Simulation summary

Calculations on the O-Se pair (O_As–Se_As) in zincblende gallium arsenide with HSE06 yield a metastable (+2/+1) thermodynamic transition level above the valence band edge of 0.79 eV and a metastable (+2/+1) thermodynamic transition level below the conduction band edge of 0.55 eV.
Calculations on interstitial H in zinc-blende AlAs (F-43m) with HSE06 yield a metastable (+1/0) thermodynamic transition level above the valence band edge of 1.60 eV, a metastable donor ionization energy (+1/0) of 0.49 eV, a metastable acceptor ionization energy (0/-1) of 0.47 eV and a metastable (0/-1) thermodynamic transition level below the conduction band edge of 1.62 eV.
With PBE0, we obtain for a Si monovacancy (V_Si) in hafnium silicate (I4₁/amd) (remark: v_Si can rearrange into a lower defect) a metastable (-1/-2) thermodynamic transition level above the valence band edge of 3.89 eV and a metastable (-2/-3) thermodynamic transition level above the valence band edge of 3.13 eV.
Calculations on an oxygen–zirconium divacancy (V_O–V_Zr) in HZO (Pc) (an ordered alloy) with HSE06 yield a metastable (-1/-2) thermodynamic transition level above the valence band edge of 1.36 eV, a metastable (-1/-2) thermodynamic transition level below the conduction band edge of 4.23 eV, a metastable (-4/-5) thermodynamic transition level above the valence band edge of 5.57 eV and a metastable (-4/-5) thermodynamic transition level below the conduction band edge of 0.02 eV.
With r2SCAN, we obtain for the Mg-Zr pair (Mg_Hf–Zr_Hf) in ferroelectric orthorhombic hafnium oxide a metastable acceptor ionization energy (0/-1) of 0.63 eV and a metastable (-1/-2) thermodynamic transition level above the valence band edge of 0.39 eV.
With HSE06, we obtain for the Al-vacancy pair (Al_Si–V_N) in beta-silicon nitride (P6₃/m) a metastable (+2/+1) thermodynamic transition level above the valence band edge of 1.42 eV, a metastable (+2/+1) thermodynamic transition level below the conduction band edge of 4.36 eV, a metastable (+1/0) thermodynamic transition level above the valence band edge of 0.48 eV and a metastable donor ionization energy (+1/0) of 5.29 eV.
With r2SCAN, we obtain for the Li-N pair (Li_Zn–N_O) in B4 zinc oxide (remark: the host may rearrange around Li_Zn–N_O(+4)) a metastable (+4/+3) thermodynamic transition level above the valence band edge of -0.43 eV.